DFT results

C54-TiSi2(010)/Si(001) interface with S substituted for Si, 1.35 × 10¹⁴ atoms per square centimeter; HSE06 (remark: an idealized interface; the same calculation in r2SCAN failed its lab check); n-type Schottky barrier ΦBn: 0.30 eV; p-type SBH: 0.85 eV
LaY2Mg9 (space group R-3m, #166); r2SCAN; fractional change in magnetic moment per fractional change in volume: 1.19; B: 42.1 GPa
LiCrO2 (space group Fd-3m, #227); r2SCAN+U; Cr 3d electron count per atom (filled states): 4.1; VBM-referenced center of mass of the occupied Cr 3d partial DOS: -2.36 eV; O 2p electron count per atom (filled states): 5.1; VBM-referenced center of mass of the occupied O 2p partial DOS: -3.64 eV
Y3Cu2 (space group P4/mbm, #127); r2SCAN+rVV10 (remark: the magnetic order is undecided); net spin moment: 0.12 Bohr magnetons per atom